## La2ZnPtO6 (P21/c), Pt on Zn's site, in the growth that favours it most
r²SCAN with HSE06 band edges results
remark: further charges may be stable
formation energy with Fermi level at valence band top (charge +2): -1.74 eV
formation energy with Fermi level at valence band top (charge 0): 2.18 eV
formation energy with Fermi level at valence band top (charge -1): 4.94 eV

## Cs3ZnH5 (I4/mcm), Al on Zn's site, in equilibrium with the phases into which the crystal would decompose
r²SCAN with HSE06 band edges results
remark: further charges may be stable
formation energy with Fermi level at valence band top (charge +1): -2.01 eV
formation energy with Fermi level at valence band top (charge -1): 4.05 eV

## hafnium zirconium sulfide (Hf₃ZrS₈) (R3̄m), Zrᵢ center, in the growth that favours it most
r²SCAN+rVV10 with HSE06 band edges results
remark: further charges may be stable
formation energy with Fermi level at valence band top (charge +4): -4.07 eV
formation energy with Fermi level at valence band top (charge +3): -3.15 eV
formation energy with Fermi level at valence band top (charge +2): -2.06 eV
formation energy with Fermi level at valence band top (charge +1): -0.79 eV

## Dy₂OS₂ (P2₁/c), N(S) center, site 4e at 0.42 0.22 0.47, in the growth that favours it most
r²SCAN with HSE06 band edges results
formation energy with Fermi level at valence band top (charge 0): 2.60 eV
formation energy with Fermi level at valence band top (charge -1): 3.67 eV

## strontium magnesium silicide (SrMgSi) (Pnma), Va(Si) center, in the growth that favours it most
r²SCAN with HSE06 band edges results
remark: further charges may be stable
formation energy with Fermi level at valence band top (charge +2): 0.79 eV
formation energy with Fermi level at valence band top (charge +1): 0.99 eV

## BaSi(PO₄)₂ (C2/m), K(Ba) center, in the growth that favours it most
r²SCAN with HSE06 band edges results
remark: further charges may be stable
formation energy with Fermi level at valence band top (charge 0): 1.31 eV
formation energy with Fermi level at valence band top (charge -1): 2.52 eV

## scandium indium oxide (Sc₄In₂O₉) (P3̄c1), Cr(Sc) center, site 4d at 1/3 2/3 0.31, in the growth that favours it most
r²SCAN with HSE06 band edges results
formation energy with Fermi level at valence band top (charge +3): -3.98 eV
formation energy with Fermi level at valence band top (charge +2): -2.94 eV
formation energy with Fermi level at valence band top (charge +1): -1.62 eV
formation energy with Fermi level at valence band top (charge 0): 0.23 eV
formation energy with Fermi level at valence band top (charge -1): 5.16 eV

## Cu₂GeSe₃ (Cc), Cu(Ge) center, in the growth that favours it most
r²SCAN with HSE06 band edges results
remark: further charges may be stable
formation energy with Fermi level at valence band top (charge -2): 1.65 eV
formation energy with Fermi level at valence band top (charge -3): 2.60 eV

## magnesium mercury selenide (MgHg₃Se₄) (P4̄3m), Hg(Mg) center, in the growth that favours it most
r²SCAN+rVV10 with HSE06 band edges results
formation energy with Fermi level at valence band top (charge +2): 0.17 eV
formation energy with Fermi level at valence band top (charge 0): -0.07 eV

## CdSb-type ZnAs, Te(As) center, in the growth that favours it most
r²SCAN with HSE06 band edges results
remark: further charges may be stable
formation energy with Fermi level at valence band top (charge +1): 0.72 eV
formation energy with Fermi level at valence band top (charge -1): 2.32 eV

## Li5AlO4 (Pbca), N on O's site, site 8c at 0.01 0.51 0.75, in the growth that favours it most
r²SCAN with HSE06 band edges results
formation energy with Fermi level at valence band top (charge 0): 2.04 eV
formation energy with Fermi level at valence band top (charge -1): 5.34 eV

## KGeO(PO₄) (Pna2₁), Va(K) center, site 4a at 0.11 0.19 0, in the growth that favours it most
r²SCAN with HSE06 band edges results
remark: further charges may be stable
formation energy with Fermi level at valence band top (charge 0): 1.06 eV
formation energy with Fermi level at valence band top (charge -1): 2.86 eV

## Li₃BS₃ (Pnma), Mg(Li) center, site 4c at 0.0 0.25 0.05, in the growth that favours it most
r²SCAN with HSE06 band edges results
remark: further charges may be stable
formation energy with Fermi level at valence band top (charge +1): -1.09 eV

## wurtzite-derived Mg₂PN₃, vanadium replacing Mg, in the growth that favours it most
r²SCAN with HSE06 band edges results
formation energy with Fermi level at valence band top (charge +3): -1.80 eV
formation energy with Fermi level at valence band top (charge +2): -1.76 eV
formation energy with Fermi level at valence band top (charge 0): 1.73 eV
formation energy with Fermi level at valence band top (charge -1): 5.84 eV
formation energy with Fermi level at valence band top (charge -2): 11.29 eV

## Zr3TiO8 (I-42m), Al on Ti's site, in the growth that favours it most
r²SCAN with HSE06 band edges results
formation energy with Fermi level at valence band top (charge -1): 2.62 eV

## Cu₂HfTe₂Se (C2/m), Va(Se) center, in the growth that favours it most
r²SCAN with HSE06 band edges results
remark: further charges may be stable
formation energy with Fermi level at valence band top (charge +2): 2.93 eV
formation energy with Fermi level at valence band top (charge +1): 3.15 eV
formation energy with Fermi level at valence band top (charge 0): 2.89 eV
formation energy with Fermi level at valence band top (charge -1): 3.94 eV
formation energy with Fermi level at valence band top (charge -2): 5.56 eV